Within DFT-r2SCAN, KBiTeO6 [#149] is found to have an electron effective mass of 0.60 m0.
PbZn3SSe3 [#25] (+1.5% axial strain in the [010] direction) was studied in DFT-PBEsol, where its electron effective mass equals 0.28 m0.
Within MGGAC, Cs2CaZn2S4 [#12] is found to have an electron effective mass of 0.50 m0.
Within DFT-r2SCAN, SrYAgS3 [#62] is found to have an electron effective mass of 0.78 m0.
Within MS2, CaMg7Se8 [F-43m] is found to have an electron effective mass of 0.23 m0.
HfSi2C3 [#156] was studied in LAK, where its electron effective mass equals 2.09 m0.
Within r2SCAN+rVV10, Rb3Ca2SnCl9 [P-3m1] is found to have an electron effective mass of 0.93 m0.
Within DFT (LDA), CdN6 [#5] is found to have an electron effective mass of 0.70 m0.
Within DFT-HSE06, Mg3Zn3S4Se2 [#156] (+2% axial strain in the [1-100] direction) is found to have an electron effective mass of 0.21 m0.
O3-NaCoO2 (-1% axial strain in the [1-100] direction) was studied in GLLB-SC, where its electron effective mass equals 1.41 m0.
Within DFT (LDA), Sr2B2O5 [Immm] is found to have an electron effective mass of 0.53 m0.
C12H19N3O3 [#4] was studied in r2SCAN+rVV10, where its electron effective mass equals 6.40 m0.
Co2HTeO6 [P1] was studied in r2SCAN+U, where its electron effective mass equals 8.10 m0.
KGaSiSeS3 [P1] was studied in AM05, where its electron effective mass equals 0.59 m0.
KAu2PSe4 [#23] was studied in DFT-r2SCAN, where its electron effective mass equals 0.78 m0.
Ba3Sr2CaO6 [#5] was studied in DFT-r2SCAN (remark: doubtful), where its electron effective mass equals 0.54 m0.
Within r2SCAN+rVV10, AgCuCl6 [#2] is found to have an electron effective mass of 3.60 m0.
Sn2ZrPbO6 [P4mm] (at 7.5 GPa) was studied in DFT (LDA), where its electron effective mass equals 0.33 m0.
LaInCl6 [C2/c] was studied in r2SCAN+D3(BJ), where its electron effective mass equals 1.04 m0.
SrMg5Se6 [#12] was studied in DFT-r2SCAN, where its electron effective mass equals 0.39 m0.
C6H2B2Cl2O4 [#2] (at p = 1 GPa) was studied in HSE06+D3(BJ) (remark: doubtful), where its electron effective mass equals 1.72 m0.
Na2TbWO4(PO4) [#73] was studied in DFT-r2SCAN, where its electron effective mass equals 3.40 m0.
Within DFT-r2SCAN, Cs2Rb4Zn2O5 [#12] is found to have an electron effective mass of 0.41 m0.
Tl2BaPaF8 [#119] was studied in DFT-r2SCAN, where its electron effective mass equals 48.00 m0.